First-principles data

Compound	Symmetry	System	Method	Remark	Result
Ge5Si	P2_1/m, #11	(001) facet, slab thickness 9.7 Å, H-passivated	r2SCAN+SOC	-	surface energy referenced to the bulk and molecular H2 0.204 J m-2
V3Co intermetallic	Pm-3n, #223	-	r²SCAN	-	zero-point volume expansion 0.38 % of volume; equilibrium volume at 300 K 12.38 Å³ per atom; density at 300 K 7.10 g/cm³; static bulk modulus 227 GPa; bulk modulus of elasticity at 0 K 224 GPa; bulk modulus of elasticity at 300 K 221 GPa
HgPdP2O7	C2/c, #15	-	r²SCAN	-	formation energy per atom -1.68 eV per atom
IrCuAu intermetallic	P4/nmm, #129	-	r²SCAN	-	principal EFG component V_zz at the Cu site 0.13 ×10²¹ V/m²; asymmetry parameter η of the Cu EFG tensor 0.00; abs(C_Q) for Cu 0.693 MHz; highest Cu NQR frequency 0.346 MHz
Fe2As3Se	Pm, #6	-	r²SCAN	-	C46 0.5 GPa
La3Nb2P2N4	I4/mmm, #139	-	r²SCAN	-	minimum Nb–N interatomic distance 2.09 angstrom; minimum Nb–P interatomic distance 2.42 angstrom; minimum La–N interatomic distance 2.68 angstrom
VNb intermetallic	Fd-3m, #227	-	AM05	-	lowest q = 0 optical phonon frequency ν_opt (minus sign if imaginary) 187.3 cm⁻¹
MoRh5Pt6 intermetallic	Immm, #71	-	r²SCAN	-	small-sphere absorption in water over the 400–700 nm range 7.8 μm²/μm³; small-sphere absorption in water over the 700–1350 nm range 1.8 μm²/μm³
KBiCl4 (potassium bismuth chloride)	C2/c, #15	-	r2SCAN+rVV10	-	DOS effective mass m_d* of the conduction band 12 m0; conduction band effective density of states N_c at 300 K 1.1e+21 cm^-3; energy offset of the second conduction band from the first 0.00 eV; effective mass of holes 3.8 m0; hole DOS effective mass 5.8 m0; effective density of states in the valence band at 300 K 3.5e+20 cm^-3
YGa6Al5 intermetallic	Cmmm, #65	-	r²SCAN	-	imaginary part of the dielectric constant due to interband transitions at 3 eV 12; imaginary part of the dielectric constant due to interband transitions at 5 eV 2.8
SrSn (010) (Cmcm) on a molybdenum dioxide (10-1) (P2_1/c) substrate	-	-	r2SCAN+rVV10	-	ideal work of separation 1.58 J m-2; shortest nearest-neighbor distance across the interface 2.33 angstrom; contact potential difference Φ(SrSn) − Φ(MoO2) -2.74 eV
Dy2Ni2Al intermetallic	Immm, #71	-	r²SCAN	-	Dy 5d projected DOS at the Fermi level (states/eV per Dy atom) 0.51; Ni 3d projected DOS at the Fermi level (states/eV per Ni atom) 0.45; Al 3p projected DOS at the Fermi level (states/eV per Al atom) 0.60
NbMnB3 (niobium manganese boride)	Cmcm, #63	-	PBEsol	-	modulus of rigidity 229 GPa; elastic modulus (E) 547 GPa
LaPt4Sn2 intermetallic	I4/mcm, #140	-	r²SCAN	-	L* 77; a* (CIELAB colour) 2; b* coordinate in CIELAB colour space 1; CIE 1976 a,b chroma 2
Ga7P2As2Sb3	I-4m2, #119	-	HSE06	-	effective mass of electrons 0.08 m0
GdSnC (gadolinium tin carbide)	P4/nmm, #129	at the lattice parameters of GdSnO	MS-PBEl	doubtful	electron spin polarization in an energy window around E_F 11.21 %
C5H4N2O7U	P21/c	-	r2SCAN+rVV10	-	DOS effective mass m_d* of the conduction band 41 m0; conduction band effective density of states N_c at 300 K 6.5e+21 cm^-3; energy offset of the second conduction band from the first 0.00 eV; effective mass of holes 14 m0; effective hole mass in the layer plane 15 m0; hole DOS effective mass 7.4 m0
NbSi2	Cmcm	-	MACE-MPA-0 (machine-learned potential)	-	lowest q = 0 optical phonon frequency ν_opt (minus sign if imaginary) 79.55 cm⁻¹
Ba3Pt4Bi4	Immm	(114) surface	r²SCAN	-	γ_surf 0.49 J m-2
Y5Ga2Sb (yttrium gallium antimonide)	I4/mcm, #140	-	r²SCAN	-	imaginary part of the dielectric constant due to interband transitions at 0.5 eV 41; imaginary part of the dielectric constant due to interband transitions at 0.75 eV 23; imaginary part of the dielectric constant due to interband transitions at 1 eV 23; imaginary part of the dielectric constant due to interband transitions at 1.25 eV 25; imaginary part of the dielectric constant due to interband transitions at 1.5 eV 25; imaginary part of the dielectric constant due to interband transitions at 2 eV 14
Ni(NH3)4(NO2)2	C2/m, #12	-	HSE06	-	computed min. direct gap 3.71 eV
V(CO3)2	P2_1/c, #14	-	r2SCAN+U and HSE06	-	wavenumber of the most intense infrared band 1295 cm⁻¹; intensity of the strongest infrared line 5070 km/mol; total intensity of the IR-active modes 18225 km/mol; max. polar LO freq. 1664 cm⁻¹
LiAu2Si (lithium gold silicide)	Fm-3m, #225	-	r2SCAN+rVV10	-	computed energy gap 0.00 eV
Ti2Pt2InSb	I-42d	at 300 K	r²SCAN	-	third- to second-order force ratio F_3/F_2 in percent at classical thermal displacements 15; percent of heat-carrying phonon scattering due to four-phonon processes 5; off-diagonal contribution to lattice thermal conductivity in percent 3
WMoS3Te	Cm	sheet, 1 layer	r2SCAN+D3(BJ)	doubtful	surface electron affinity 4.57 eV
Tl4Y3PaTe8	R-3m	-	r2SCAN+rVV10	-	band center ε_5f − E_F of occupied Pa states -0.65 eV; 5s orbital population per Te atom (occupied states) 1.7; band center ε_5s − E_F of occupied Te states -11.93 eV; 5p orbital population per Te atom (occupied states) 4.5; band center ε_5p − E_F of occupied Te states -3.43 eV
LaB6 on 3C-SiC(001)	-	-	r²SCAN	-	γ_int 2.26 J m-2
VGe (vanadium germanide)	Pm-3m, #221	-	r²SCAN	-	magnetic moment per atom 0.00 μB/atom
SrGa4O7 (110) (C2/c) on a Ba2NF (10-14) (R-3m) substrate	-	-	r2SCAN+rVV10	-	ideal work of separation 1.75 J m-2; shortest nearest-neighbor distance across the interface 1.86 angstrom; interface dipole potential 1.32 eV
Y8C3Se4S	R-3m, #166	-	r²SCAN	-	bandwidth of hyperbolic dispersion 0.06 eV; average imaginary part of the interband relative permittivity (800–2500 nm) 2.7
ordered Hg0.5Zn0.5Te	Pna2_1, #33	-	r2SCAN+rVV10	-	distance to the convex hull 8 meV per atom; energy of cohesion 2.20 eV per atom; ρ_calc 6.94 g/cm³; formation energy per atom including spin-orbit coupling -0.343 eV per atom
Rh5Cu2SiB2	P4/mbm, #127	-	r²SCAN	-	unscreened Drude plasma energy 4.02 eV; minimum unscreened ħω_p over polarizations 2.71 eV; lowest plasmon frequency 21.65 eV; solar absorptivity of the opaque material 42 %; luminous transmittance of a 10 nm thick film 27 %; bandwidth of hyperbolic dispersion 0.00 eV